DFT results

Calculations on La2SnSi2 [Cmmm] with r2SCAN yield a number of 5p electrons per tin atom in filled states of 2.6, an EF-referenced center of mass of the occupied Sn 5p partial DOS of -2.13 eV, a number of 3p electrons per silicon atom in filled states of 2.7 and an EF-referenced center of mass of the occupied Si 3p partial DOS of -3.29 eV.
Calculations on the (20-1) surface of Ni3Cu [C2/m] (ending in half a plane of Cu over Ni) with r2SCAN yield an isotropic surface stress f (tensile positive) of 2.2 N/m.
With r2SCAN, we obtain for Au₅As [Amm2, orthorhombic] a Fermi-level DOS including spin-orbit effects of 0.27 per eV per atom.
With r2SCAN, we obtain for Cr₂IrB₂ [Immm, orthorhombic] a maximum spin moment within an atomic sphere of 2.56 Bohr magnetons.
With optB86b-vdW, we obtain for HfTiAl6 [P-6m2] an electronic density of states near the Fermi level (within about 0.2 eV) of 0.568 states/eV per atom.
With r2SCAN+rVV10, we obtain for AlNS₂Cl₄ [Pnma, orthorhombic] a number of 3p electrons per aluminum atom in filled states of 0.8, an occupied Al 3p band centre relative to the VBM of -2.44 eV, a number of 2p electrons per nitrogen atom in filled states of 3.0, an occupied N 2p band centre relative to the VBM of -5.65 eV, a number of 3p electrons per sulfur atom in filled states of 3.4 and an occupied S 3p band centre relative to the VBM of -2.93 eV.
With r2SCAN+U, we obtain for K₂FeF₅ [Pnma, orthorhombic] a T_MFA of 138 K, a paramagnetic Curie temperature θp of -142 K, a spin-wave bandwidth of 14 meV, a fastest spin-wave speed of 6.0 km/s and a magnon velocity (minimum) of 0.30 km/s. As measured, K2FeF5 (Pna21) has a Curie-Weiss temperature of -125 K (magnetic susceptibility).
Calculations on the neutral W_Ti defect in TiNbWN₃ [P6̄, hexagonal] (36-atom supercell) with r2SCAN yield a mean outward relaxation of the nearest neighbours around the defect of -0.013 Å and a maximum atomic displacement in the host lattice of 0.026 Å.
Calculations on NaMn(SCN)₃·3H₂O [P3̄, trigonal] with r2SCAN+rVV10 yield an E_form of -0.61 eV/atom.
Calculations on SnPb₃STeSe₂ [Pmm2, orthorhombic] with HSE06 (remark: doubtful: it includes the strain energy of another functional's geometry) yield a ΔE_mix vs. Pmm2 SnPb₃STe₃ and Pmm2 SnPb₃SSe₃ of 6.366 meV atom⁻¹.
With HISS, we obtain for the Pt_Zn defect in wurtzite ZnS [P6₃mc, hexagonal] (substituted fraction x = 1/18) (remark: doubtful) a calculated widest DOS gap near the Fermi level EF of 1.883 eV. In experiments on undoped ZnS (2H, P63mc), the band gap is 3.91 eV (2 K, gap at Gamma).
Calculations on CaAl2S4 [Pnma] (at 300 K) with r2SCAN yield an a-axis lattice thermal conductivity of a single 100 nm grain of 2.0 W m-1 K-1, a κL along b in a single 100 nm grain of 2.8 W m-1 K-1 and a κL along c in a single 100 nm grain of 3.1 W m-1 K-1.
With PBEsol, we obtain for the (100) face of Fr₅Br₄I [Immm, orthorhombic] (5.2 Å thick film) a surface energy γ of 0.14 J/m2.
With rev-vdW-DF2, we obtain for Ru₄FeAl₃ [P4/mmm, tetragonal] a net magnetic moment μ of 0.00 μB/atom.
Calculations on LaRhPt [Imma, orthorhombic] with r2SCAN yield a C44 of 63.8 GPa, a C55 of 63.4 GPa and a C66 of 39.2 GPa.
With r2SCAN+U, we obtain for K₂NiZr₂F₁₂·6H₂O [P2₁/c, monoclinic] a me* (DOS) of 9.6 m_e, an effective density of states at the conduction band edge at room temperature of 7.4e+20 per cm³, an energy offset of the next same-spin conduction band of 0.00 eV, a separation between the spin-up and spin-down conduction band minima of 0.48 eV, a hole mass of 17 m_e and a valence band DOS mass of 9.6 m_e.